Calculated properties

r2SCAN+rVV10 gives strontium calcium telluride (Sr2CaTe3) in P-3m1, trigonal a volume of the unit cell (6 atoms) of 211.7 Å³. DFT-PBE predicts that Sc2YN3 in I4/mmm has a conventional cell volume of 152.6 Å³, a number of atoms in the cell of 12 and a volume per atom of 12.71 Å³. DFT (LDA) gives rock-salt vanadium monoxide in Fm-3m, cubic (remark: not the ground state; doubtful) a cell volume V (8 atoms) of 67.98 Å³ and a volume per atom of 8.497 Å³. GFN1-xTB (tight binding) gives SnSi3Ge4 in P-43m, cubic a unit-cell volume of 192.6 Å³ and a number of formula units Z of 1. DFT-PBEsol predicts that LaCrSi in P4/nmm has a volume of the conventional unit cell of 123.3 Å³, a number of formula units Z of 2 and a volume per atom of 20.55 Å³. r2SCAN+rVV10 gives rubidium chloride (RbCl3) in Pa-3, cubic a volume of the conventional unit cell (Z = 4) of 500.2 Å³ and a volume per atom of 31.26 Å³. DFT-PBE gives hcp Re in P63/mmc a unit-cell volume of 29.94 Å³ and a number of atoms in the cell of 2. DFT-PBEsol predicts that K4(CO3)(O2) in P-1, triclinic has a volume of the conventional unit cell (20 atoms) of 358.8 Å³. r2SCAN+rVV10 gives CuGaSiSe4 in I-4, tetragonal a cell volume of 312.3 Å³, a number of atoms in the cell of 14 and a volume per atom of 22.31 Å³. SevenNet-l3i5 (machine-learned potential) gives ZrGa3 intermetallic in I4/mmm, tetragonal a unit cell volume of 141.2 Å³ and a number of atoms in the cell of 8. PET-OMat-S (machine-learned potential) predicts that Co5Pd intermetallic in P-3m1, trigonal has a volume of the unit cell (6 atoms) of 70.57 Å³ and a volume per atom of 11.76 Å³. DFT-r2SCAN predicts that SnGe2SiSe7S in P1 has a unit cell volume of 340.7 Å³ and a number of formula units Z of 1.